Calculated properties

formula; space group; system; theory; remark; result
PrIr2Si2; I4/mmm; -; DFT (r2SCAN); -; "mass density 11.19 g/cm³; decomposition energy ΔEd (compound minus competing phases) -100 meV/atom; total DOS at the Fermi energy 0.39 per eV per atom"
luzonite-type InGa3P4; -; -; DFT (r2SCAN); -; volume 21.6 Å^3/atom
ScIn2Sn; P4/mmm; -; DFT (r2SCAN); -; mean imaginary part of the interband dielectric function from 800 to 2500 nm 52
δ-Gd6UO12; -; -; DFT (r2SCAN); -; total magnetic moment per atom 0.00 Bohr magnetons per atom
Bi5CuS8; C2; -; DFT (r2SCAN); -; "electron m* (∥ b) 0.12 m0; effective mass of electrons along the crystallographic a axis 0.29 m0; electron effective mass perpendicular to the ab plane 11 m0"
NaLiVF6; P312; -; DFT (LDA); -; total magnetic moment per atom 0.11 Bohr magnetons per atom
Sc2ZrCoCu2Al3; Amm2; -; DFT (r2SCAN); -; volume 16.3 Å^3/atom
CuHg2GaTe4; I-42m; -; r2SCAN+rVV10; -; "dNN(Cu–Te) 2.58 Å; dNN(Ga–Te) 2.65 Å; dNN(Hg–Te) 2.81 Å"
Cr2TiSe6; C2/m; -; r2SCAN+rVV10; -; Fermi-level density of states 0.43 per eV per atom
KCu7S4; P1; -; DFT (r2SCAN); -; "K 3p PDOS per atom integrated over occupied states 6.0; VBM-referenced center of mass of the occupied K 3p partial DOS -14.61 eV; Cu 3d PDOS per atom integrated over occupied states 9.8; VBM-referenced center of mass of the occupied Cu 3d partial DOS -2.65 eV; S 3p PDOS per atom integrated over occupied states 5.0; VBM-referenced center of mass of the occupied S 3p partial DOS -4.46 eV"
La2WO6; Pbca; -; DFT (r2SCAN); -; "La 5d PDOS per atom integrated over occupied states 1.1; VBM-referenced center of mass of the occupied La 5d partial DOS -2.17 eV; La 4f PDOS per atom integrated over occupied states 0.2; VBM-referenced center of mass of the occupied La 4f partial DOS -1.19 eV; W 5d PDOS per atom integrated over occupied states 3.0; VBM-referenced center of mass of the occupied W 5d partial DOS -4.02 eV"
IrSe2; Pnma; conduction-band electrons; r2SCAN+SOC; The undoped crystal's own electrons and holes change the coefficient by 10 μV/K or more up to 10²¹ per cm³ at 300 K, up to 10²¹ at 600 K and up to 10²¹ at 900 K, and the second set's often at heavier doping and lower temperature too. Those values, of which some even have their sign reversed, hang on the overlap, and on giving electrons and holes the same relaxation time. r2SCAN can close a real gap. HSE06 gives these bands no gap; "absolute Seebeck coefficient S(T = 600 K) at doping level N = 1e+18 cm⁻³ 18 μV/K; absolute Seebeck coefficient S(T = 600 K) at doping level N = 1e+19 cm⁻³ 18 μV/K; absolute Seebeck coefficient S(T = 600 K) at doping level N = 1e+20 cm⁻³ 15 μV/K; absolute Seebeck coefficient S(T = 600 K) at doping level N = 1e+21 cm⁻³ -13 μV/K"
orthorhombic Pd3S (110) deposited on monoclinic CuNbO3 (110); -; -; r2SCAN+rVV10; -; "minimum distance across the interface d_min 2.07 Å; interfacial dipole shift -0.66 eV"
LaNiRuB2(103) slab; I-4m2; top layer Ni, then LaB2 and, on the other side, top layer Ru, then LaB2; DFT (r2SCAN); -; "average surface energy 1.71 J/m2; average isotropic surface stress (positive = tensile) 0.6 N/m"
BaSr5As3; Fmmm; -; DFT (r2SCAN); -; E_form -1.05 eV per atom
BiMg2ZrO6; R3; -; DFT (r2SCAN); -; E_form -2.56 eV per atom
TaMoGe2Si2; Amm2; -; PBEsol+DMFT; -; "maximum PM-phase persistent d-shell moment 0.105 μB; largest instantaneous d-electron local moment 1.728 μB; quasiparticle mass enhancement 1.046"
BaAu2SnS4; I222; -; SevenNet-l3i5 (machine-learned potential); -; bulk elastic modulus 23 GPa
FeRh2Cu; Fm-3m; -; DFT (r2SCAN); -; "Fe 3d projected DOS at the Fermi level (states/eV per Fe atom) 0.26; Rh 4d projected DOS at the Fermi level (states/eV per Rh atom) 0.94; Cu 3d projected DOS at the Fermi level (states/eV per Cu atom) 0.47"
SrCoN3; C2/m; -; DFT (r2SCAN); -; "conduction-band density-of-states effective mass 7.3 m0; effective density of states in the conduction band at 300 K 4.9e+20 cm⁻³; energy separation to the next conduction band of the same spin 0.01 eV; effective mass of a hole (m*h) 1.2 m0; hole DOS effective mass 4.4 m0; effective DOS Nv (T = 300 K) 2.3e+20 cm⁻³"
GeSi2Te5; P21/c; -; r2SCAN+rVV10; -; "mass density 4.65 g/cm³; decomposition energy ΔEd (compound minus competing phases) 27 meV/atom; energy of cohesion 3.33 eV per atom"
cubic In2O3; -; C-for-O substitution neighboring a W-for-In substitution (CO–WIn); DFT (r2SCAN); a level of C_O–W_In may be missing; (3+/1+) level relative to the valence band maximum 1.00 eV
SrGa2O4; P21/c; N-for-O substitution (NO), site 4e at 0.15 0.24 0.08; r2SCAN with HSE06 band edges; -; emission bandwidth at 300 K for hole capture by a center of charge -1 0.64 eV
wurtz-stannite AgCd2GaSe4; -; -; r2SCAN and r2SCAN+rVV10; signs depend on the cell's orientation; "r33^ion 1.15 pm/V; r23^ion -0.66 pm/V; r13^ion -0.58 pm/V; r51^ion -0.55 pm/V; r42^ion -0.46 pm/V"